Q: What does PBEsol give for Ti4N3 (space group Cmmm)?
A: The frequency of the lowest Γ-point optical mode (negative values denote imaginary frequencies) is 231.2 cm^-1, the electron-phonon interaction constant lambda is 0.406 and the mean free path l$_{e}$ of conduction electrons at 300 K is 5.065 nm.

Q: What does r²SCAN give for CdGaSm (space group P$\bar{6}$2m)?
A: The average Bader volume of Sm is 20.7 Å³, the average Bader volume of Cd is 23.5 Å³ and the average Bader volume of Ga is 24.4 Å³.

Q: What does r²SCAN give for the (111) surface of Mn3GeC (space group Pm-3m) (ending in half a plane of C over Mn3Ge)?
A: The surface relaxation Δz of the outer C atoms (relative to the slab center, outward positive) is -0.23 angstrom.

Q: What does r²SCAN give for Mn$_{2}$RhS$_{4}$ (space group P4$_{1}$22)?
A: The volume is 18.3 Å^3/atom.

Q: What does r²SCAN give for La$_{8}$Li$_{2}$O$_{26}$Si$_{6}$ (space group P$\bar{3}$)?
A: The formation energy from the elements is -3.35 eV atom⁻¹.

Task: estimate the r²SCAN result for Lu$_{3}$S$_{4}$ (space group I4/mmm).
Answer: density 7.10 g/cm3, energy above the lowest-energy combination of other phases 40 meV/atom, cohesive energy E$_{c}$ 5.79 eV atom⁻¹ and DOS at the Fermi level 0.21 per eV per atom

Task: estimate the HSE06 result for Al$_{2}$In$_{2}$Li$_{4}$S$_{5}$Se$_{3}$ (space group P1) ((100) plane strained biaxially by +0.5%).
Answer: calculated smallest direct gap 3.610 eV

Task: estimate the r²SCAN result for La2Pt3Zn2 (space group Cmcm).
Answer: average Bader charge of La 1.62 e, average Bader charge of Pt -1.26 e and average Bader charge of Zn 0.26 e

Q: What does r²SCAN give for NiIr2Zn8 (space group Immm)?
A: The hyperbolic spectral bandwidth Δ(ħω) is 0.00 eV and the average interband ε₂ between 800 and 2500 nm is 37.

Q: What does r2SCAN+rVV10 give for AsSr$_{2}$ (space group I4/mmm)?
A: The average Bader volume of Sr is 22.8 Å³ and the average Bader volume of As is 47.8 Å³.

Q: What does DD-RSH-CAM give for neutral antisite Si on the Ge sublattice in Ge$_{4}$N$_{8}$SiSn (space group I$\bar{4}$) (28-atom supercell)?
A: The calculated widest gap in the density of states around E$_{F}$ is 3.804 eV and the calculated highest occupied to lowest unoccupied eigenvalue gap is 3.804 eV.

Task: estimate the r²SCAN result for GaIr$_{2}$Y$_{5}$ (space group I4/mcm).
Answer: volume 24.6 Å^3/atom

Q: What does PBEsol give for I$_{6}$MgRbSb (space group P312) (at p = 8 GPa)?
A: The volume is 32.9 Å^3/atom.

Q: What does AMSET without the carriers' screening of phonons (r2SCAN's bands fitted to HSE06's, with spin-orbit coupling) give for chalcopyrite AgGaS2 (space group I-42d)?
A: The POP share of the total hole scattering rate at 600 K (pure crystal) is 90 %, the thermoelectric power factor (PF) anisotropy ratio, best/worst axis, with hole doping optimized for the best axis (AMSET, T = 600 K) is 1.6, the p-type PF_max (AMSET, best axis, 600 K) is 11.7 μW/(cm K²), the electrical conductivity σ computed with AMSET for 10¹⁹ cm⁻³ hole doping at 600 K is 8 S/cm and the μ$_{h}$ (p = 10¹⁹ cm⁻³, 600 K, AMSET) is 5 cm²/Vs.

Task: estimate the r²SCAN result for Li$_{7}$O$_{6}$Ta (space group R3) ((11$\bar{2}$0) plane strained biaxially by -2.25%).
Answer: frequency of the lowest Γ-point optical mode (negative values denote imaginary frequencies) 182.0 cm^-1, average electronic part of the relative permittivity 3.245 and direction-averaged n(0) 1.802

Q: What does r²SCAN give for In$_{5}$NiPdSr (space group Imm2)?
A: The volume is 22.9 Å^3/atom.